Simulation summary

| Formula | Space group | Method | Result |
|---|---|---|---|
| fcc elemental silver | - | PBE+SOC | unit-cell volume (4 atoms) 70.81 Å³; volume per atom 17.70 Å³ |
| AlAs<sub>5</sub>Ga<sub>7</sub>N<sub>3</sub> | Cm | WC | cell volume V (Z = 2) 586.8 Å³ |
| AlBEuS<sub>4</sub> | I222 | r²SCAN+rVV10 | unit cell volume 287.1 Å³; number of atoms in the cell 14; volume per atom 20.51 Å³ |
| ZrTe2 | Pa-3 | r2SCAN | unit-cell volume 367.3 Å³; number of atoms in the cell 12 |
| Ba2CuSi2O7 | P-421m | PBEsol | unit cell volume (Z = 2) 361.4 Å³ |
| HgPb<sub>2</sub>Sn<sub>2</sub>Te<sub>5</sub> | P4mm | PBEsol | volume of the conventional unit cell (10 atoms) 304.3 Å³ |
| Ag<sub>2</sub>Ca<sub>3</sub>Mg | P4/mmm | r2SCAN | cell volume (6 atoms) 162.7 Å³; volume per atom 27.12 Å³ |
| ferroelectric CDP | - | r2SCAN | cell volume V 234.9 Å³; number of atoms in the cell 16; volume per atom 14.68 Å³ |
| AlCu<sub>3</sub>In<sub>2</sub>O<sub>6</sub> | C2/m | PBE | cell volume V (Z = 2) 310.3 Å³ |
| IrMgTi<sub>2</sub> | Fm-3m | PBEsol | unit cell volume (16 atoms) 250.2 Å³ |
| CaIn<sub>2</sub>Te<sub>4</sub> | P4/nbm | r2SCAN | cell volume (Z = 2) 485.5 Å³ |
| O<sub>8</sub>V<sub>2</sub>W | C2 | r²SCANh | unit cell volume (Z = 2) 273.2 Å³ |
| BaSr3Mg2Sb3As | Cm | HSE06 | conventional cell volume (20 atoms) 681.4 Å³ |
| rubidium calcium chloride | P4/mbm | HSE06 | cell volume V (10 atoms) 307.6 Å³; volume per atom 30.76 Å³ |
| Ta2VMo | Fm-3m | r2SCAN | volume of the unit cell 263.7 Å³; number of atoms in the cell 16 |
| B<sub>2</sub>CsGaO<sub>5</sub> | Fdd2 | r²SCAN+rVV10 | unit cell volume 1148 Å³; number of formula units Z 8; volume per atom 15.94 Å³ |